First-principles data

## Ag5 Ga8 Zn1 (space group I-4)
DFT-r2SCAN results
volume of the conventional unit cell: 508.5 Å³
number of atoms in the cell: 28
volume per atom: 18.16 Å³

## As1 In3 O6 (space group R3)
SevenNet-0 (machine-learned potential) results
volume of the conventional unit cell (hexagonal axes, 30 atoms): 399.7 Å³

## Ca2 Cl6 Cr1 (space group P-1)
r2SCAN+rVV10 results
volume of the conventional unit cell (9 atoms): 230.8 Å³
volume per atom: 25.65 Å³

## VGe2 (space group I4/mmm)
DFT-PBEsol results
volume of the conventional unit cell: 85.62 Å³
number of atoms in the cell: 6
volume per atom: 14.27 Å³

## Br4 Cs2 F2 Ta1 (space group C2/m)
r2SCAN+rVV10 results
volume of the conventional unit cell (Z = 2): 571.3 Å³

## SnZr3Ge4 (space group P-43m)
PBE+rVV10L results
volume of the conventional unit cell: 235.4 Å³
number of formula units Z: 1

## Ba1 Be1 S6 Si2 (space group I4/mcm)
r2SCAN+rVV10 results
volume of the conventional unit cell (Z = 4): 974.0 Å³
volume per atom: 24.35 Å³

## ordered Mg0.625Zn0.375 (space group Cmmm)
DFT-r2SCAN results
volume of the conventional unit cell: 296.4 Å³
number of atoms in the cell: 16

## Cr1 Nb1 Se4 Ti1 (space group Cm)
DFT-r2SCAN results
volume of the conventional unit cell: 285.7 Å³
number of atoms in the cell: 14
volume per atom: 20.41 Å³

## Li1 Sb1 Sr1 (space group F-43m)
DFT-r2SCAN results
volume of the conventional unit cell (Z = 4): 407.9 Å³

## Cu2 S1 Se3 Si1 Zn1 (space group Cm)
DFT-HSE06 results
volume of the conventional unit cell: 330.2 Å³
number of atoms in the cell: 16

## Ti2VMoSi8 (space group C222)
DFT-PBE results
volume of the conventional unit cell (24 atoms): 327.4 Å³

## Al9 Ni4 Pt2 (space group R3)
DFT-HSE06 results
volume of the conventional unit cell (hexagonal axes, 45 atoms): 647.3 Å³
volume per atom: 14.38 Å³

## Li3AuCl4 (space group I4/mmm)
PET-OMat-S (machine-learned potential) results
volume of the conventional unit cell: 305.9 Å³
number of atoms in the cell: 16

## Li1 O1 (space group C2/m)
PBEsol+D3 results
volume of the conventional unit cell (8 atoms): 69.09 Å³

## Ag1 Mn3 O12 Ru4 (space group Im-3)
PBE+U results
volume of the conventional unit cell: 434.4 Å³
number of formula units Z: 2